Simulation summary

## MgSn$_{2}$O$_{4}$ [Imma]
MACE-MPA-0 (machine-learned potential) results
unit cell volume: 396.9 Å³
number of atoms in the cell: 28
volume per atom: 14.17 Å³

## TaVNi$_{6}$ [Cmmm]
HSE results
unit cell volume: 182.1 Å³
number of formula units Z: 2
volume per atom: 11.38 Å³

## Cs$_{2}$AuF$_{5}$ [C2/m]
r²SCAN results
unit cell volume: 341.0 Å³
number of atoms in the cell: 16
volume per atom: 21.31 Å³

## CdSnZn2Te4 [C2/m]
PET-OMat-S (machine-learned potential) results
unit cell volume (Z = 2): 434.2 Å³

## Sc$_{4}$InN$_{5}$ [I4/mmm]
r2SCAN+D3(BJ)-ATM results
unit cell volume (20 atoms): 231.2 Å³

## LiMg$_{2}$Sb [Fm-3m]
r²SCAN results
unit cell volume (Z = 4): 363.0 Å³

## D03 Cu$_{3}$Al
LAK results
unit cell volume (Z = 4): 201.8 Å³

## TaVRh$_{2}$ [P4/mmm]
r²SCAN results
unit cell volume (4 atoms): 58.32 Å³

## SnSi2 [P-3m1]
GGA-PBEsol results
unit cell volume: 147.1 Å³
number of atoms in the cell: 6
volume per atom: 24.52 Å³

## KLiTe [P4/nmm]
GGA-PBEsol results
unit cell volume (6 atoms): 174.7 Å³

## hexagonal HfB$_{2}$
PBE+U results
unit cell volume (Z = 1): 29.83 Å³
volume per atom: 9.942 Å³

## AgLu$_{2}$AsSe$_{2}$ [I-4m2]
r²SCAN results
unit cell volume: 359.1 Å³
number of atoms in the cell: 12
volume per atom: 29.92 Å³

## CSe$_{2}$ [P4$_{2}$/mnm]
HSE06+D3 results
remark: doubtful: it relaxed to a cell whose proportions differ from the given one's by over 8%
unit cell volume: 213.9 Å³
number of atoms in the cell: 6

## Sc$_{3}$Pt$_{4}$Zn [P4/mmm]
r²SCAN results
unit cell volume: 134.2 Å³
number of atoms in the cell: 8

## LuCuSe2 [P3m1]
r2SCAN+rVV10 results
unit cell volume: 87.56 Å³
number of formula units Z: 1

## W2Mn3B5 [Amm2]
r²SCAN results
unit cell volume: 375.2 Å³
number of atoms in the cell: 40